[r2SCAN+U] Sr5Cr3F19 [P1]: first-neighbor distance r(Cr–F) = 1.87 Å, first-neighbor distance r(Sr–F) = 2.34 Å
[r2SCAN+U+rVV10] monoclinic CoBrF₂ [C2/m, #12]: first-neighbor distance r(Co–F) = 2.02 Å, distance between nearest bromine atoms = 2.99 Å
[r2SCAN+rVV10] CeIBrF [R3m]: first-neighbor distance r(Ce–F) = 2.43 Å, first-neighbor distance r(Br–F) = 3.09 Å, first-neighbor distance r(Ce–I) = 3.30 Å
[DFT (r2SCAN)] orthorhombic Zn₄CuRu [Cmmm, #65]: first-neighbor distance r(Ru–Zn) = 2.49 Å, first-neighbor distance r(Cu–Zn) = 2.50 Å
[DFT (r2SCAN)] SrIrO3 [Cmcm]: first-neighbor distance r(Ir–O) = 1.99 Å, first-neighbor distance r(Sr–O) = 2.49 Å
[r2SCAN+rVV10] cubic NpNaFr₂Cl₆ [Fm-3m, #225]: first-neighbor distance r(Na–Cl) = 2.71 Å, first-neighbor distance r(Np–Cl) = 2.72 Å, first-neighbor distance r(Fr–Cl) = 3.84 Å
[DFT (r2SCAN)] tetragonal Ga₉Zr₂Mg [P4/mmm, #123]: first-neighbor distance r(Zr–Ga) = 2.86 Å, distance between nearest gallium atoms = 2.88 Å, first-neighbor distance r(Mg–Ga) = 2.88 Å
[r2SCAN+rVV10] Ra2N2Br [C2/c]: distance between nearest nitrogen atoms = 1.29 Å, first-neighbor distance r(Ra–N) = 2.62 Å, first-neighbor distance r(Ra–Br) = 3.48 Å
[r2SCAN+rVV10] Y5HgSe4 [I4/m]: first-neighbor distance r(Y–Se) = 2.89 Å, first-neighbor distance r(Y–Hg) = 2.91 Å
[r2SCAN+rVV10] KScPuCl6 [P-31c]: first-neighbor distance r(Sc–Cl) = 2.52 Å, first-neighbor distance r(Pu–Cl) = 2.81 Å, first-neighbor distance r(K–Cl) = 3.07 Å
[DFT (r2SCAN)] hexagonal SnRhTi [P6₃/mmc, #194]: first-neighbor distance r(Rh–Sn) = 2.64 Å, distance between nearest titanium atoms = 2.79 Å
[r2SCAN+U] orthorhombic Ti₆BaO₁₁ [Cmc2₁, #36]: first-neighbor distance r(Ti–O) = 1.83 Å, first-neighbor distance r(Ba–O) = 2.64 Å
[DFT (r2SCAN)] monoclinic PtBa₈As₂ [C2/m, #12]: first-neighbor distance r(Ba–Pt) = 3.17 Å, first-neighbor distance r(Ba–As) = 3.24 Å
[DFT (r2SCAN)] monoclinic Li₅NaF₆ [C2/m, #12]: first-neighbor distance r(Li–F) = 1.93 Å, first-neighbor distance r(Na–F) = 2.16 Å
[DFT (r2SCAN)] SrZn2Ga6 [P4/mmm]: distance between nearest zinc atoms = 2.42 Å, first-neighbor distance r(Zn–Ga) = 2.60 Å, distance between nearest gallium atoms = 2.78 Å, first-neighbor distance r(Sr–Ga) = 3.41 Å
[DFT (r2SCAN)] La8CuIn2 [C2/m]: first-neighbor distance r(La–Cu) = 2.96 Å, distance between nearest lanthanum atoms = 3.12 Å, first-neighbor distance r(La–In) = 3.35 Å
[DFT (r2SCAN)] monoclinic GdLiO₂ [P2₁/c, #14]: first-neighbor distance r(Li–O) = 1.87 Å, first-neighbor distance r(Gd–O) = 2.24 Å
[DFT (r2SCAN)] rhombohedral Al₄Cu₂Fe [R-3m, #166]: first-neighbor distance r(Cu–Al) = 2.45 Å, first-neighbor distance r(Fe–Al) = 2.51 Å
[r2SCAN+rVV10] C7H12INO [P-1]: first-neighbor distance r(H–N) = 1.03 Å, first-neighbor distance r(C–H) = 1.09 Å, first-neighbor distance r(C–O) = 1.24 Å, first-neighbor distance r(C–I) = 2.21 Å
[r2SCAN+U] hexagonal Cr₃RbF₉ [P6/mmm, #191]: first-neighbor distance r(Cr–F) = 1.95 Å, first-neighbor distance r(Rb–F) = 3.26 Å
[DFT (r2SCAN)] cubic Ni₃NbSe₄ [P-43m, #215]: first-neighbor distance r(Ni–Se) = 2.41 Å, first-neighbor distance r(Nb–Se) = 2.45 Å
[DFT (r2SCAN)] orthorhombic URhNaSe₃ [Cmcm, #63]: first-neighbor distance r(Rh–Se) = 2.45 Å, first-neighbor distance r(U–Se) = 2.84 Å, first-neighbor distance r(Na–Se) = 3.03 Å
[r2SCAN+rVV10] monoclinic La₄SiTe₂S [P2/m, #10]: first-neighbor distance r(La–Si) = 2.99 Å, first-neighbor distance r(La–S) = 3.01 Å, first-neighbor distance r(La–Te) = 3.26 Å
[DFT (r2SCAN)] orthorhombic Fe₂DySiC [Cmcm, #63]: first-neighbor distance r(Fe–C) = 1.82 Å, first-neighbor distance r(Fe–Si) = 2.37 Å, first-neighbor distance r(Dy–C) = 2.56 Å